Formula & Symmetry & Functional & V/N [Å³/atom] \\
\hline
Nb$_2$CrMg$_2$O$_8$ & C2/c & r²SCAN & 11.0 \\
La2Rh4Zn3 & Cmce & r²SCAN & 17.9 \\
RhPt$_3$ & Pm$\bar{3}$m & DFT-LDA & 14.4 \\
Pt$_4$Rh & I4/m & r²SCAN & 15.1 \\